Computed values

With r2SCAN, we obtain for DyCu2In in Fm-3m a phonon energy below which half of the resistivity at 77 K lies of 8.9 meV.